With r2SCAN, we obtain for Ba4Bi3O10 (space group I4/mmm) a density of 7.49 g/cm³, an energy above competing phases of 23 meV/atom, a cohesive energy of 4.61 eV/atom and a states at Fermi level of 0.15 per eV per atom.

Calculations on O6SnV2 (space group P-31m) with r2SCAN yield a bulk modulus of 225 GPa.

With r2SCAN, we obtain for B2 AgMg (space group Pm-3m) a bulk modulus of 71 GPa. Measurements on it find a bulk modulus of 67.6 GPa (beta', single crystal, 150 K, from single-crystal elastic constants).

Calculations on Mo4Ta3W2 (space group P-3m1) with r²SCAN+rVV10 yield a net magnetic moment of 0.0 μB per atom.

Calculations on AlBaF7Zn (space group P21/c) with r2SCAN yield an elastic constant (C46) of 10.4 GPa.

With HSE06, we obtain for a fluorine-on-nitrogen antisite defect in CFN2Y (space group P21/m) (remark: further charges may be stable) a transition level above valence band (+2/0) of 0.98 eV and a transition level below conduction band (+2/0) of 3.58 eV.

Calculations on Ge3PdPt4Sr2 (space group P-4m2) with r2SCAN yield a reflectance (450 nm) of 44 %, a reflectance (550 nm) of 55 %, a reflectance (633 nm) of 54 % and a reflectance (650 nm) of 55 %.

With r²SCAN+U, we obtain for TlNi(SO4)2 (space group C2/m) a sizes of spin moments (with spin-orbit coupling, Ni) of 1.47 μB and a net spin moment (with spin-orbit coupling) of 1.00 μB per formula unit.

Calculations on a-SiO2/largely crystalline HfO2 with a layer of (P,Nb)Ox, P:Nb = 75:25 with r2SCAN (remark: a learned potential made the glass) yield an added thickness of 3.743 Å and an energy per cation from its crystalline oxide of -0.552 eV.

Calculations on Ag2As2CsRb3 (space group Pm) with r²SCAN+rVV10 yield a nearest neighbours (Ag–As) of 2.53 Å, a nearest neighbours (Rb–As) of 3.52 Å, a nearest neighbours (Rb–Rb) of 3.60 Å and a nearest neighbours (Cs–Rb) of 3.62 Å.

With r2SCAN, we obtain for BaCr2O8Tl2 (space group R-3m) an electrons per atom (filled shells, Tl 6s) of 1.8, a band centre from the valence band top (filled shells, Tl 6s) of -2.28 eV, an electrons per atom (filled shells, Tl 6p) of 0.5, a band centre from the valence band top (filled shells, Tl 6p) of -3.32 eV, an electrons per atom (filled shells, Ba 5p) of 5.9 and a band centre from the valence band top (filled shells, Ba 5p) of -10.47 eV.

With r²SCAN with HSE06 band edges, we obtain for an aluminum-on-silicon substitution in Ag4CdS7Si2 (space group Cc) (Wyckoff site 4a, (x, y, z) = (0.35, 0.33, 0.79), atomic chemical potentials minimizing the defect formation energy) a formation energy with Fermi level in mid gap of -0.04 eV.

Calculations on C8H6N2O2Te4 (space group P-1) (+1% (010) biaxial strain) with r2SCAN yield a density of states within about 0.4 eV of the Fermi level of 0.088 states/eV per atom.

With r²SCAN+rVV10, we obtain for AlBi2K2Na (space group Ibam) an electron mass (along c) of 0.11 m_e, an electron mass (along a) of 0.12 m_e and an electron mass (along b) of 0.13 m_e.

With r²SCAN+U, we obtain for Co2O7P2 (space group P21/c) a Curie Weiss temperature of -8.7 K.

Calculations on a neutral selenium vacancy defect (6-fold site) in P2Se4Zr5 (space group C2/m) (33-atom supercell) with vdW-DF3-opt1 yield a density of states within about 0.4 eV of the Fermi level of 0.479 states/eV per atom.